First-principles data

When Mg₄SnSiO₈ (I4̄, tetragonal) is calculated with DFT-PBEsol, the unit-cell volume (28 atoms) is 350.0 Å³.
We ran HSE06+D3 on Tl₄H₄TeSe₃ (P1, triclinic) and found that its unit-cell volume (Z = 1) is 325.9 Å³.
We ran DFT-HSE06 on Ca₂CdO₃ (P3̄m1, trigonal) and found that its unit-cell volume (6 atoms) is 81.60 Å³ and its volume per atom is 13.60 Å³.
We ran DFT-PBEsol on CoCuAl₃ (P3m1, trigonal) and found that its unit-cell volume (5 atoms) is 69.52 Å³.
When NiS (P4/nmm, tetragonal) is calculated with r2SCAN+rVV10, the unit-cell volume (4 atoms) is 64.64 Å³ and the volume per atom is 16.16 Å³.
When ZnV₂O₆ (C2/m, monoclinic) is calculated with HSEsol, the unit-cell volume is 221.9 Å³ and the number of atoms in the cell is 18.
When Pt₈Al (I4/mmm, tetragonal) is calculated with OFR2, the unit-cell volume is 267.8 Å³ and the number of atoms in the cell is 18.
When KAgI₂ (P3̄m1, trigonal) is calculated with DFT-PBEsol, the unit-cell volume (Z = 1) is 134.9 Å³.
We ran DFT-r2SCAN on Sr₁₀Mg₅W₃Mo₂O₃₀ (I4/m, tetragonal) and found that its unit-cell volume (100 atoms) is 1234 Å³ and its volume per atom is 12.34 Å³.
We ran r2SCAN+rVV10 on C₁₄H₁₈N₂O₃S (P1̄, triclinic) and found that its unit-cell volume is 710.6 Å³ and its number of atoms in the cell is 76.
We ran rVV10 on HgAsP (Cm, monoclinic) and found that its unit-cell volume is 156.6 Å³ and its number of formula units Z is 2.
When GeNbO4 (P1) is calculated with DFT-r2SCAN, the unit-cell volume (24 atoms) is 282.5 Å³ and the volume per atom is 11.77 Å³.
When Hf₃Si₅C₈ (P4̄, tetragonal) is calculated with rSCAN, the unit-cell volume is 195.5 Å³ and the number of atoms in the cell is 16.
When Na₂HfMoO₆ (R3, rhombohedral) is calculated with DFT-PBEsol, the unit-cell volume (hexagonal axes, Z = 3) is 357.3 Å³.
We ran PET-OMAD-S+D3(BJ) (machine-learned potential) on KGaGeSe₄ (I4̄, tetragonal) and found that its unit-cell volume (Z = 2) is 377.1 Å³ and its volume per atom is 26.93 Å³.
We ran DFT-r2SCAN on RbNaHfF₆ (P3̄1c, trigonal) and found that its unit-cell volume is 341.5 Å³, its number of formula units Z is 2 and its volume per atom is 18.97 Å³.
When C₁₃H₁₃NO₂S (P1̄, triclinic) is calculated with r2SCAN+rVV10, the unit-cell volume (Z = 2) is 574.2 Å³.
We ran optPBE-vdW on Ca₂GeSiN₄ (I4̄, tetragonal) and found that its unit-cell volume is 206.0 Å³ and its number of formula units Z is 2.
When SrCo₂N₂ (I4/mcm, tetragonal) is calculated with PET-OMat-S (machine-learned potential), the unit-cell volume (20 atoms) is 309.0 Å³ and the volume per atom is 15.45 Å³.
We ran DFT-PBE on 4H-Au and found that its unit-cell volume (4 atoms) is 72.75 Å³.
We ran MACE-MPA-0 (machine-learned potential) on Co₂PdNi (Cmmm, orthorhombic) and found that its unit-cell volume is 97.94 Å³ and its number of atoms in the cell is 8.
We ran DFT-r2SCAN on HfZrNi₂P₂ (P3̄m1, trigonal) and found that its unit-cell volume is 87.18 Å³ and its number of formula units Z is 1.
We ran BEEF-vdW on ZrV5 (P2/m) and found that its unit-cell volume (6 atoms) is 90.29 Å³.
When In₅AlP₆ (P4̄m2, tetragonal) is calculated with GFN1-xTB (tight binding), the unit-cell volume is 307.1 Å³ and the number of formula units Z is 1.